Simulation summary

[r2SCAN] Zn3Sr2Ba (P4/mmm): wavelength of the dip in reflectivity = 530 nm, reflectance at the local minimum of the reflection spectrum = 60 %
[r2SCAN] Hf2ZnC (R-3m): wavelength of the dip in reflectivity = 490 nm, reflectance at the local minimum of the reflection spectrum = 37 %
[r2SCAN] PdSrGe (I41md): wavelength of the dip in reflectivity = 410 nm, reflectance at the local minimum of the reflection spectrum = 40 %
[r2SCAN] Zr4ZnN2S (P-6m2): wavelength of the dip in reflectivity = 400 nm, reflectance at the local minimum of the reflection spectrum = 46 %
[r2SCAN] Au2Pt2Ca5 (Cmce): wavelength of the dip in reflectivity = 410 nm, reflectance at the local minimum of the reflection spectrum = 29 %
[r2SCAN] SnSc4S2 (Cmcm): wavelength of the dip in reflectivity = 400 nm, reflectance at the local minimum of the reflection spectrum = 37 %
[r2SCAN] ZnPdLaGe2 (I-4m2): wavelength of the dip in reflectivity = 600 nm, reflectance at the local minimum of the reflection spectrum = 48 %
[r2SCAN] Cr5Ir (Cmmm): wavelength of the dip in reflectivity = 490 nm, reflectance at the local minimum of the reflection spectrum = 50 %
[r2SCAN] GaAu2Sr2 (C2/m): wavelength of the dip in reflectivity = 470 nm, reflectance at the local minimum of the reflection spectrum = 44 %
[r2SCAN] GaSc2Te (Cmcm): wavelength of the dip in reflectivity = 450 nm, reflectance at the local minimum of the reflection spectrum = 32 %
[r2SCAN] Pt2NiSe4 (Fd-3m): wavelength of the dip in reflectivity = 450 nm, reflectance at the local minimum of the reflection spectrum = 27 %
[r2SCAN] Zr2Mg2Sc (I4/mmm): wavelength of the dip in reflectivity = 410 nm, reflectance at the local minimum of the reflection spectrum = 54 %
[r2SCAN] La2FeCuC (P4/mmm): wavelength of the dip in reflectivity = 600 nm, reflectance at the local minimum of the reflection spectrum = 48 %
[r2SCAN] Hg2Er (P6/mmm): wavelength of the dip in reflectivity = 430 nm, reflectance at the local minimum of the reflection spectrum = 45 %
[r2SCAN] ZrIn (P4/mmm): wavelength of the dip in reflectivity = 520 nm, reflectance at the local minimum of the reflection spectrum = 43 %
[r2SCAN] Ir2Ti (C2/m): wavelength of the dip in reflectivity = 660 nm, reflectance at the local minimum of the reflection spectrum = 57 %
[r2SCAN] Au2Cu2Si (Fmm2): wavelength of the dip in reflectivity = 440 nm, reflectance at the local minimum of the reflection spectrum = 55 %
[r2SCAN] Sn2Cu3Ca (C2/m): wavelength of the dip in reflectivity = 560 nm, reflectance at the local minimum of the reflection spectrum = 44 %
[r2SCAN] PrMn2Si2 (I4/mmm): wavelength of the dip in reflectivity = 410 nm, reflectance at the local minimum of the reflection spectrum = 43 %
[r2SCAN] Al5Pd2Y (Immm): wavelength of the dip in reflectivity = 620 nm, reflectance at the local minimum of the reflection spectrum = 55 %
[r2SCAN] SrAu2Al2 (I4/mmm): wavelength of the dip in reflectivity = 590 nm, reflectance at the local minimum of the reflection spectrum = 62 %
[r2SCAN] ScIr3B3 (P63/m): wavelength of the dip in reflectivity = 630 nm, reflectance at the local minimum of the reflection spectrum = 46 %
[r2SCAN] Au2RhMg8 (C2/m): wavelength of the dip in reflectivity = 610 nm, reflectance at the local minimum of the reflection spectrum = 63 %
[r2SCAN] Sc4SeS3 (P63/mmc): wavelength of the dip in reflectivity = 390 nm, reflectance at the local minimum of the reflection spectrum = 10 %
[r2SCAN] Au5AgBa6 (Immm): wavelength of the dip in reflectivity = 400 nm, reflectance at the local minimum of the reflection spectrum = 14 %
[r²SCAN+rVV10] Tl2K2Te2Se (C2/m): wavelength of the dip in reflectivity = 500 nm, reflectance at the local minimum of the reflection spectrum = 21 %
[r2SCAN] RhScCa (P4/nmm): wavelength of the dip in reflectivity = 570 nm, reflectance at the local minimum of the reflection spectrum = 35 %
[r2SCAN] TiNiPtIn (F-43m): wavelength of the dip in reflectivity = 570 nm, reflectance at the local minimum of the reflection spectrum = 46 %
[r2SCAN] AuPtSc2 (Amm2): wavelength of the dip in reflectivity = 400 nm, reflectance at the local minimum of the reflection spectrum = 38 %
[r2SCAN] Ba4Au3Br (Cmmm): wavelength of the dip in reflectivity = 460 nm, reflectance at the local minimum of the reflection spectrum = 5 %
[r2SCAN] PtPdSb (P4/nmm): wavelength of the dip in reflectivity = 410 nm, reflectance at the local minimum of the reflection spectrum = 41 %
[r2SCAN] AlMg16La2 (R3m): wavelength of the dip in reflectivity = 470 nm, reflectance at the local minimum of the reflection spectrum = 70 %